Simulation summary

HSE06 run on C18H10Cl2N4O4 in No. 2 finished: calculated lowest direct bandgap = 4.42 eV, calculated band gap including spin-orbit coupling = 4.00 eV